Simulation summary

According to HISS, KIn2 [Imma, #74] has a unit-cell volume (Z = 4) of 384.7 Å³.